Simulation summary

With r2SCAN, we obtain for YAuSi [P63/mmc] a hyperbolic bandwidth of 0.00 eV and a mean imaginary dielectric constant ε₂ due to interband transitions at wavelengths of 800 to 2500 nm of 30.
Calculations on CaYAgAu [F-43m, no. 216] with r2SCAN yield an unscreened plasma frequency of 5.64 eV, a v_F,rms of 6.44 ×10⁵ m/s and an electrical resistivity times electron MFP of 10.5 ×10⁻¹⁶ Ω m².
With PBEsol, we obtain for SrMgNH [R3m] a lowest optical phonon frequency at Γ (imaginary shown as negative) of 167.9 1/cm, a ⟨ε_∞⟩ of 6.157 and a n_∞ (orientational average) of 2.481.
Calculations on Ca3NiGe3 [C2/m] with r2SCAN (remark: metallic, and in good metals electrons carry most of the heat) yield a bulk/shear modulus ratio of 1.53, a P-wave velocity V_P of 5.09 km/s, a S-wave velocity V_S of 3.01 km/s, a mean sound speed of 3.33 km/s, a Debye temperature of 356 K and a minimum lattice thermal conductivity κ_min of 0.79 W m⁻¹ K⁻¹.
With r2SCAN, we obtain for SrIr2P2 [P3_221, no. 154] a mean on-site interatomic force constant (IFC) for Sr of 95 N/m, a mean on-site interatomic force constant (IFC) for Ir of 254 N/m and a mean on-site interatomic force constant (IFC) for P of 251 N/m.
With r2SCAN, we obtain for CaCo2O4 [Cmcm, no. 63] a computed band gap E_g of 0.8 eV.
Calculations on CaTiPb2O6 [P4mm, no. 99] ((001) in-plane biaxial strain of -0.75%) with PBEsol yield a hole effective mass (harmonic mean over directions) of 0.674 m_e, a strain energy per atom of 0.483 meV per atom and an avg. in-plane stress (+ = tension) of -0.817 GPa.
Calculations on amorphous (Ta2O5)0.695(ZrO2)0.169(SiO2)0.136 with r²SCAN+rVV10 (remark: a learned potential made the glass) yield a constant-volume specific heat (harmonic approximation, 500 K) of 0.374 J g⁻¹ K⁻¹ and a constant-volume specific heat (harmonic approximation, 600 K) of 0.389 J g⁻¹ K⁻¹.
With r²SCAN+U, we obtain for UV2O6 [P-31m, no. 162] a formation energy per atom of -2.8 eV atom⁻¹.
With r2SCAN, we obtain for WPt2Se3Te3 [Cm, no. 8] (P = 4 GPa) a density of electronic states g(E) within roughly 0.2 eV on either side of the Fermi level of 0.589 states/eV per atom.
With r2SCAN, we obtain for TiFe2Rh [F-43m, no. 216] a density of states at the Fermi level of 0.35 per eV per atom.
Calculations on Sr2ZnGeSi2 [P6_3/mmc, no. 194] with r2SCAN yield a density of states at the Fermi level of 0.33 per eV per atom.
Calculations on the MgB7 (010) surface [Imma, no. 74] (B termination above B and 3 B, from the bulk band edges) with HSE06 yield a conduction band minimum below the vacuum level of 2.9 eV.
With HSE06 + spin-orbit coupling, we obtain for holes in La3MoN5 [I4/mcm] a thermoelectric power (TEP) at 900 K with doping of 1e+18 per cubic centimetre of 775 uV/K, a thermoelectric power (TEP) at 900 K with doping of 1e+19 per cubic centimetre of 579 uV/K, a thermoelectric power (TEP) at 900 K with doping of 1e+20 per cubic centimetre of 381 uV/K and a thermoelectric power (TEP) at 900 K with doping of 1e+21 per cubic centimetre of 184 uV/K.
Calculations on NaBaIrH6 [F-43m, no. 216] with PBEsol yield a lowest optical phonon frequency at Γ (imaginary shown as negative) of 110.2 1/cm, a ⟨ε_∞⟩ of 3.863, a n_∞ (orientational average) of 1.966 and an extraordinary minus ordinary refractive index of 0.000.
Calculations on As(Sb) in ordered AlSb0.75As0.25 [P-43m, no. 215] (at the chemical potential limit most favorable to the defect) with r²SCAN+rVV10 with HSE06 band edges yield a formation energy with the Fermi level at midgap of 0.04 eV.
With r²SCAN with HSE06 band edges, we obtain for As(O) in cubic Y2O3 (remark: further charges may be stable) an E_ZPL (hole capture, initial charge -1) of 3.39 eV, an E_rel (h⁺ capture at q = -1) of 0.98 eV, a mean phonon energy of the q → q + 1 hole-capture transition with q = -1 of 51 meV, a lower bound on the Huang–Rhys factor S for hole capture in charge state -1 of 19.2, a classical hole capture barrier (q = -1) of 1.48 eV and a PL peak position for radiative hole capture by the -1 charge state of 2.41 eV.
Calculations on PbPa2O6 [P-3m1] with r2SCAN yield a u_rms,∥c(Pb, 298 K) of 0.113 angstrom, a 298 K rms displacement ⟨u_⊥c²⟩^(1/2) of lead atoms of 0.096 angstrom, a u_rms,∥c(Pa, 298 K) of 0.058 angstrom, a 298 K rms displacement ⟨u_⊥c²⟩^(1/2) of protactinium atoms of 0.058 angstrom, a u_rms,∥c(O, 298 K) of 0.090 angstrom and a 298 K rms displacement ⟨u_⊥c²⟩^(1/2) of oxygen atoms of 0.091 angstrom.
Calculations on Cu(Nb) in sulvanite Cu3NbTe4 (at the chemical potential limit most favorable to the defect) with r²SCAN+rVV10 with HSE06 band edges yield a charge-state -3 formation energy (E_F at the VB maximum) of 4.66 eV and a charge-state -4 formation energy (E_F at the VB maximum) of 6.56 eV.
With HSE03, we obtain for Ni2B [I4/mcm, no. 140] ((001) in-plane biaxial strain of +2%) a lowest optical phonon frequency at Γ (imaginary shown as negative) of 121.9 1/cm.
Calculations on ZnGaAl [Amm2, no. 38] with r2SCAN yield an intensity reflection coefficient at 450 nm of 86 %, an intensity reflection coefficient at 550 nm of 85 %, an intensity reflection coefficient at 633 nm of 82 % and an intensity reflection coefficient at 650 nm of 82 %.
When Cs2Pd3S4 (C2/m) is measured, the density is 5.07 g/cm³ (X-ray). Calculations on Cs2Pd3S4 [P6_3/mmc, no. 194] with r²SCAN+rVV10 yield a convex hull distance ΔE_hull of 10 meV per atom, a cohesive energy of the solid of 3.91 eV atom⁻¹ and a mass per unit volume of 4.84 g/cc.
With r2SCAN, we obtain for Re3P4 [C2/m] a rhenium phonon band centre of 162 1/cm and a phosphorus phonon band centre of 333 1/cm.
Calculations on Fe2CoPtNi2 [P4mm, no. 99] with PBEsol yield a computed band gap E_g of 0.0 eV.